| Formula | Symmetry | Case | Theory | Remark | Result |
|---|---|---|---|---|---|
| Mg3Ru2ZnSn3 | P-62m, #189 | - | DFT-r2SCAN | - | Ru quadrupolar coupling constant CQ (absolute value) 82.2 MHz; highest Ru NQR frequency 24.7 MHz; principal EFG component Vzz at the Zn site 1.98 ×10²¹ V/m²; quadrupole asymmetry parameter for zinc 0.00; Zn quadrupolar coupling constant CQ (absolute value) 5.85 MHz; highest Zn NQR frequency 1.76 MHz |
| K2MnSi4O10 | P-1, #2 | - | r2SCAN+U shifted to the HSE06 gap | - | direct absorption onset at α = 1 μm⁻¹ 5.63 eV; computed energy difference ΔE (absorption onset minus band gap) 1.48 eV; direct absorption onset at α = 10 μm⁻¹ 8.02 eV; α at 589 nm (direct transitions only) 0.00 per μm; theoretical maximum power conversion efficiency of a 0.5 μm thick solar cell from direct absorption 0.0 % |
| Cs5InBr6 | C2/m, #12 | - | r2SCAN+rVV10 | - | mean atomic volume 44.9 A^3/atom |
| Ca2La4Bi3N2 | I4/mmm, #139 | - | r2SCAN+rVV10 | - | average Bader volume per Ca atom 16.1 Å3; average Bader volume per La atom 23.2 Å3; average Bader volume per Bi atom 52.9 Å3; average Bader volume per N atom 18.4 Å3 |
| Pt5Rh | P-62m | - | PET-OMat-S (machine-learned potential) | - | softest optical mode frequency at q = 0 (negative if unstable) 36.90 cm⁻¹ |
| FrK4Br5 | Immm, #71 | - | HLE16 | - | electron effective mass m* 0.50 m_0 |
| InOBr | Pmmn, #59 | - | r2SCAN+rVV10 | - | modulus of rigidity (G) 22.5 GPa; Young's modulus 56.2 GPa; negative ratio of transverse to axial strain 0.25; crystallographic density Dx 5.49 g/cc; modulus of hydrostatic compression 27.7 GPa; A^U 3.3 |
| anatase TiO2 | I4_1/amd, #141 | substitutional N on the O site complexed with substitutional Al on the Ti site (NO–AlTi) | DFT-HSE06 | - | metastable double donor level (+2/+1) above Ev 1.94 eV; metastable double donor level (+2/+1) below Ec 1.71 eV; metastable double acceptor level (-1/-2) above Ev 1.98 eV; metastable double acceptor level (-1/-2) below Ec 1.67 eV |
| V3FeRu2 | P4/mmm | - | r2SCAN+SOC | - | magnetocrystalline anisotropy energy per unit volume -0.19 MJ/m³; magnetic anisotropy ΔE -0.046 meV per magnetic atom; spin magnetisation 0.10 T |
| Na3Y2MoO6 | C2/m | - | r2SCAN+U | - | me* (DOS) 4.5 m_0; CB effective density of states at 300 K 2.4e+20 cm^-3; splitting between the lowest CB and the next like-spin CB 0.34 eV; mh* 11 m_0; valence-band density-of-states effective mass 19 m_0; effective valence band density of states (300 K) 2e+21 cm^-3 |
| Sc3PtGa2Al3 | P-62m, #189 | - | DFT-PBEsol | - | softest optical mode frequency at q = 0 (negative if unstable) 115.6 cm⁻¹; basal-plane resistivity due to electron-phonon scattering at 300 K 37.26 uOhm cm; c-axis electron-phonon resistivity at 300 K 20.82 uOhm cm; electron-phonon interaction constant lambda 0.155; electron mean free path λ (300 K) 11.91 nm |
| Ni8B2As | C2/m, #12 | - | DFT-r2SCAN | - | ε2^inter(0.5 eV) 91; ε2^inter(0.75 eV) 52; ε2^inter(1 eV) 42; ε2^inter(1.25 eV) 36; ε2^inter(1.5 eV) 29; ε2^inter(2 eV) 20 |
| amorphous Si0.61La0.3B0.09Ox | - | - | r2SCAN+rVV10 | a learned potential made the glass; this method failed its lab check; its conductivities tend to be low | κAF(100 K) 0.353 W/m-K; κAF(150 K) 0.465 W/m-K; κAF(200 K) 0.542 W/m-K; κAF(250 K) 0.598 W/m-K; κAF(400 K) 0.697 W/m-K; κAF(500 K) 0.733 W/m-K |
| Ba3Hf2O6(O2) | C2/m, #12 | - | DFT-HSE06 | - | net magnetization 0.00 μB/atom |
| CaGeO3 perovskite | Pnma | Al on Ge's site | r2SCAN with HSE06 band edges | - | emission FWHM at 300 K for electron capture in charge state 0 0.64 eV |
| Y3IrPt2In3 | P-62m, #189 | - | DFT-r2SCAN | - | bulk elastic modulus 112 GPa |
| Gd2Cl3 | C2/m, #12 | calculated at 300 K | r2SCAN+rVV10 | - | median heat-carrier speed in the least thermally conductive direction 1.1 km/s; τ_median of heat carriers along the axis of smallest κ 23 ps |
| Mg2Rh5InSi2 | P4/mbm | - | DFT-r2SCAN | - | computed bandgap 0.00 eV |
| Mg2IrIn | I-4m2, #119 | - | DFT-r2SCAN | - | NN Mg–In separation 2.91 Å; NN Mg–Ir separation 2.91 Å; dNN(Mg–Mg) 2.91 Å |
| amorphous Hf87Mg13 oxynitride with 50% N | - | - | r2SCAN+rVV10 | a learned potential made the glass | dens. 9.231 g/cc; Young's modulus 152 GPa; ⟨CN_cation⟩ 5.53; average nearest-neighbor bond length 2.114 Å; ΔEf -2.61 eV per atom |
| Rh2CuAl3(110) slab | P4/mmm, #123 | t_film = 8.3 Å | DFT-HSE06 | - | computed bandgap 0.00 eV |
| scheelite-type BaWO4 | - | mobile holes (h⁺) | HSE06+SOC | - | thermopower at 300 K for a doping level of 1e+18 cm⁻³ 732 uV/K; thermopower at 300 K for a doping level of 1e+19 cm⁻³ 534 uV/K; thermopower at 300 K for a doping level of 1e+20 cm⁻³ 342 uV/K; thermopower at 300 K for a doping level of 1e+21 cm⁻³ 173 uV/K |
| Sc4PdAg3(110) slab | P4/mmm, #123 | t_film = 7.1 Å | DFT-r2SCAN | - | computed bandgap 0.00 eV |
| HfZrO4 | Pc, #7 | substitutional Sr on the Hf site complexed with substitutional Al on the Zr site (SrHf–AlZr), ordered alloy | DFT-HSE06 | - | total magnetic moment in charge state -3 0 μ_B |